Simulation summary

Pb8In15SbO40 [Cm]; r²SCAN; unit cell volume: 1932 Å³; number of formula units Z: 2
Fr2KYI6 [Fm-3m]; r²SCAN; volume of the conventional unit cell (Z = 4): 2048 Å³
Sr3Ca2Pt4Zn2P6 [P-3m1]; r²SCAN; unit-cell volume: 353.8 Å³; number of atoms in the cell: 17; volume per atom: 20.81 Å³
YGa3N4 [R3m]; r²SCAN; unit-cell volume (hexagonal axes): 310.4 Å³; number of atoms in the cell: 24
SrInAl [C2/m, No. 12]; r²SCAN; conventional cell volume: 328.9 Å³; number of atoms in the cell: 12; volume per atom: 27.41 Å³
ZrNbCN [R3m, No. 160]; PBEsol; conventional cell volume (hexagonal axes): 137.7 Å³; number of atoms in the cell: 12
trirutile NiTa2O6; r²SCAN; conventional cell volume (18 atoms): 203.0 Å³; volume per atom: 11.28 Å³
AgSn [I41/amd, No. 141]; PBEsol; unit cell volume (Z = 4): 167.5 Å³; volume per atom: 20.94 Å³
Zn2Ti2SnO8 [C2/m]; SevenNet-0 (machine-learned potential); volume of the conventional unit cell (Z = 2): 312.9 Å³
Na3O(NO2) [Amm2, No. 38]; PBE; unit cell volume (Z = 2): 204.8 Å³; volume per atom: 14.63 Å³
SnGeSi6 [R3m, No. 160]; PET-OMAD-S (machine-learned potential); cell volume V (hexagonal axes): 524.6 Å³; number of formula units Z: 3
SrMgCl4 [Cmmm, No. 65]; SCAN+rVV10; cell volume V: 321.2 Å³; number of formula units Z: 2
RuCoSi4 [P4/mmm, No. 123]; PBE; unit cell volume: 83.42 Å³; number of formula units Z: 1; volume per atom: 13.90 Å³
CsPd2Cl8 [P2/m, No. 10]; r2SCAN+rVV10; unit cell volume (11 atoms): 310.2 Å³; volume per atom: 28.20 Å³
Hf2TlC MAX phase; r²SCAN; unit cell volume (Z = 2): 142.0 Å³; volume per atom: 17.75 Å³
BiHg3Te4Br [P63mc, No. 186]; r2SCAN+D4; unit-cell volume (18 atoms): 604.6 Å³